First-principles data

With r2SCAN with hybrid band edges, we obtain for the GaN/a-Al0.6Sc0.4O1.29N0.14 interface (remark: a learned potential made the glass) a hole barrier from GaN into Al0.6Sc0.4O1.29N0.14 of 0.646 eV.

Calculations on the Nb-Mo-Al compound Nb3Mo3Al2 (R32) with r²SCAN yield an ε″ (interband, 3 eV) of 24 and an ε″ (interband, 5 eV) of 14.

Calculations on the Pd-Au compound PdAu (P2/m) with r²SCAN yield an enthalpy of formation of -0.09 eV/atom.

Calculations on Th7Rh3 (P63mc) with optB88-vdW yield a net magnetic moment μ of 0.00 μB/atom.

Calculations on a nanosheet of CuCl2 (copper(II) chloride) (uniaxial ΔL/L_0 = +1.2% along the in-plane direction orthogonal to a shortest lattice vector) with r²SCAN yield a valence band maximum below the vacuum level of 7.11 eV.

Calculations on the lithium ruthenium bismuth oxide LiRuBi2O6 (R3) with r²SCAN (remark: not the ground state; without LO-TO splitting) yield a top zone-centre optical mode of 664 cm-1.

With r²SCAN, we obtain for the Sr-Rh-Au-Sn compound Sr2RhAu3Sn4 (P-4m2) a shortest Au–Sn distance of 2.68 Å, a shortest Rh–Sn distance of 2.68 Å and a shortest Sr–Au distance of 3.55 Å.

With HSE06, we obtain for the gadolinium silver titanium oxide GdAgTi2O6 (Pmc21) a calculated smallest direct band-gap energy E_g,dir of 3.77 eV and a calculated band gap including spin-orbit coupling of 3.66 eV.

With r2SCAN+rVV10, we obtain for amorphous Ta39Zr33Hf28 oxide (remark: a learned potential made the glass) a volumetric mass density of 7.629 g/cm^3, a Young modulus of 126.487 GPa, an average cation coordination of 6.297, an average bond length d_avg of 2.074 Å and an E_form of -3.416 eV/atom.

With HSE06, we obtain for NbTi3Sb2P2 (P3m1) (+3% uniaxial strain along [0001], other dimensions held) a mean density of states in a window of roughly ±0.2 eV centred on E_F of 0.338 states/eV per atom, a strain energy of 10.27 meV atom⁻¹ and a uniaxial stress σ (positive in tension) of 5.986 GPa.

With PBEsol+U, we obtain for ilmenite NiTiO3 (R-3) (remark: of the electrons alone, at long wavelengths, on the crystal relaxed again in that) an optical refractive index of 2.42 and a birefringence δ of 0.202.

Calculations on the iron nickel boride FeNiB (Pnma) with r2SCAN + spin-orbit coupling yield a m_orb(Ni) for M ∥ a of 0.014 Bohr magnetons.

With r²SCAN, we obtain for the Rh-V-Ga compound Rh2VGa (I4/mmm) a shortest Rh–Ga distance of 2.63 Å and a shortest Rh–V distance of 2.63 Å.

Calculations on Li2MgZrO4 (I-4m2) with HSE06 yield a calculated energy gap of 4.71 eV.

With MACE-MPA-0 (machine-learned potential), we obtain for the vanadium ruthenium tantalum oxide VRuTaO6 (P42nm) a frequency of the lowest Γ-point optical mode (negative values denote imaginary frequencies) of 76.35 cm-1.

Calculations on the cesium indium niobium chloride CsInNbCl6 (C2/c) with r2SCAN+rVV10 yield a net magnetic moment μ of 0.11 μB/atom.

Calculations on the strontium calcium gold arsenide SrCaAuAs (F-43m) with r2SCAN+rVV10 yield a calculated smallest direct band-gap energy E_g,dir of 0.87 eV and a calculated band gap including spin-orbit coupling of 0.51 eV.

Calculations on Sc7Ru2Se2 (Imm2) with r²SCAN yield a N_3d(E_F) of Sc in states/(eV·Sc atom) of 0.79, a N_4d(E_F) of Ru in states/(eV·Ru atom) of 0.32 and a N_4p(E_F) of Se in states/(eV·Se atom) of 0.093.

Calculations on ordered Mg0.5Zn0.5SiO3 (C2/c) with HSE06 yield a calculated energy gap of 6.01 eV.

Calculations on BiScO3 (bismuth scandate) (Pnma) with r²SCAN yield an enthalpy of formation of -2.53 eV/atom.

With r²SCAN, we obtain for the Nb-Pt-Al compound Nb12PtAl3 (Pmmm) a hyperbolic bandwidth of 0.00 eV and an absorptive part ε_2 of the interband dielectric function averaged from 800 to 2500 nm of 61.

Calculations on the point defect La(Y) (next to 1 C, 2 P and 3 S) in Y8CP3S4 (R-3m) (1 out of 16) with HSE06 yield a substitutional energy of 0.27 eV.

With r²SCAN, we obtain for the thulium copper antimonide TmCuSb2 (P4/nmm) a N_5d(E_F) of Tm in states/(eV·Tm atom) of 0.24, a N_3d(E_F) of Cu in states/(eV·Cu atom) of 0.094, a N_5s(E_F) of Sb in states/(eV·Sb atom) of 0.029 and a N_5p(E_F) of Sb in states/(eV·Sb atom) of 0.36.

Calculations on the cesium molybdenum fluoride Cs2MoF5 (P4/mmm) with DSH (remark: not the ground state) yield a calculated energy gap of 7.20 eV.

Calculations on a Hf5Si3 contact on Si(111), with Te segregation with r2SCAN with HSE06 band edges (remark: this method failed its lab check) yield an n-type Schottky barrier of 0.62 eV and a p-type Schottky barrier of 0.50 eV.

With r²SCAN, we obtain for the iron cobalt silicide Fe2CoSi (P4mm) a density of states at the Fermi energy of 0.28 per eV per atom.

Calculations on the point defect Al(Zn) in ordered Mg0.5Zn0.5Te (I-42d) with HSE06 yield a (+1/-1) defect level above the top of the valence band of 2.43 eV and a (+1/-1) defect level below the bottom of the conduction band of 0.36 eV.

With r²SCAN, we obtain for K2Ga3 (I4/mmm) a ΔE(VB1–VB2) of 0.27 eV.

Calculations on La2Pt2Zn3 (C2/m) with r²SCAN yield an ε″ (interband, 3 eV) of 9.7 and an ε″ (interband, 5 eV) of 6.9.

Calculations on the niobium tungsten oxide NbWO5 (C2/c) with r2SCAN+U yield a ρ_calc of 6.91 g/cm^3.

With HSE06, we obtain for TlAg2RhO4 (P-31m) an enthalpy of formation of -0.54 eV/atom.

Calculations on SnGe5SeTe5 (Pm) with PET-OMat-S (machine-learned potential) yield an average volume per atom of 28.5 Å3/atom.